Computed values

With HSE06, we obtain for RbLiO [No. 62] a total spin moment of 0.00 μB per formula unit. With r²SCAN+rVV10, we obtain for HfAs₂O₆F₂ [No. 147] a magnetic moment per formula unit of 0.00 μB. With r2SCAN, we obtain for Rh₈Cu₃Ga₅ [No. 221] a total spin moment of 0.00 μB per formula unit. Calculations on LaCoBi2 [P4/nmm] with WC (remark: another spin order may be lower) yield a total magnetic moment of 1.02 μB/formula unit. Calculations on Hf₄PbC₃Bi [No. 10] with r2SCAN yield a magnetic moment of 0.00 μB/formula unit. With PBEsol, we obtain for Zr₂InC MAX phase a net magnetic moment of 0.00 μB/formula unit. With r2SCAN, we obtain for Li2SnN2 [P-3m1] a magnetic moment of 0.00 μB per formula unit. Calculations on Ti₃VO₈ [No. 71] with WC (remark: another spin order may be lower) yield a total spin moment of 1.00 μB/formula unit. Calculations on Ca2TiMoO6 [P-1] with r²SCAN+U yield a total magnetic moment of 0.00 μB per formula unit. Calculations on BaTi2Sb2 [I4/mmm] with r2SCAN yield a magnetic moment of 0.00 μB/formula unit. With HSE12s, we obtain for NbMoSi₄C₆ [No. 156] (remark: another spin order may be lower) a total magnetic moment per formula unit of 0.88 μB. Calculations on Ta₄NiSi [No. 124] with PBE yield a total magnetic moment of 0.00 μB/formula unit. With optB88-vdW, we obtain for NaAgFeBr4 [P2/m] (remark: another spin order may be lower) a net moment per formula unit of 4.00 μB. With r2SCAN, we obtain for V₄Mn₃Co [No. 47] a total magnetic moment per formula unit of 1.57 μB. With r2SCAN, we obtain for AuCu3-type ThSn3 [Pm-3m] a net magnetic moment of 0.00 μB/formula unit. Calculations on Co₅Be₄Si [No. 83] with r2SCAN yield a magnetic moment of 0.00 μB per formula unit. With WC, we obtain for PtAgCuCo [No. 47] (remark: another spin order may be lower) a total magnetization per formula unit of 2.15 Bohr magnetons. Calculations on HfTi2Li3 [P4/mmm] with HSE06 (remark: another spin order may be lower) yield a magnetic moment of 2.50 μB/formula unit. Calculations on LaMnFePb₂ [No. 119] with HSE06 (remark: not the ground state) yield a magnetic moment of 7.33 μB/formula unit. Calculations on K₂TiO₂F₂ [No. 44] with r²SCAN+rVV10 yield a net magnetic moment of 0.00 μB/formula unit. With r2SCAN, we obtain for Sc₃Ir₃GeP₂ [No. 189] a magnetic moment per formula unit of 0.00 μB. Calculations on L12 FePd₃ with PBEsol+SOC yield a total magnetic moment of 4.29 μB/formula unit. With PW91, we obtain for Heusler Co2FeGe [Fm-3m] a total spin moment per formula unit of 5.49 μB. Calculations on LiNi(SO4)F [P-1] with r²SCAN+U yield a magnetic moment of 0.00 μB per formula unit. With r2SCAN, we obtain for Th3Bi2N2 [I4/mmm] (remark: the magnetic order is undecided) a magnetic moment of 0.2 μB/formula unit. Calculations on ZrMn₂FeIr₄ [No. 139] with r2SCAN yield a total magnetic moment of 4.39 μB per formula unit. With r2SCAN, we obtain for Pb₃O₂Se [No. 63] a total moment μ_tot of 0.00 μB per formula unit. Calculations on CrRu₂Sn [No. 166] with PBEsol yield a magnetic moment of 0.00 μB per formula unit. Calculations on Ta₂W₂As [No. 99] with r2SCAN yield a total magnetic moment of 0.00 μB per formula unit. Calculations on Ca₂MnO₂Cl₂ [No. 139] with PBEsol+SOC (remark: another spin order may be lower) yield a magnetic moment per formula unit of 4.23 μB. Calculations on Fe₂Co₃Ni₃ [No. 115] with PBEsol (remark: another spin order may be lower) yield a total magnetic moment of 12.10 μB/formula unit. With r²SCAN+rVV10, we obtain for silver monoxide (AgO) [No. 131] a total magnetic moment of 0.00 μB per formula unit.